Computed values

compound  symmetry  functional  unit-cell volume [Å³]  number of formula units Z
FeNiB  Amm2  MACE-MPA-0 (machine-learned potential)  215.4  8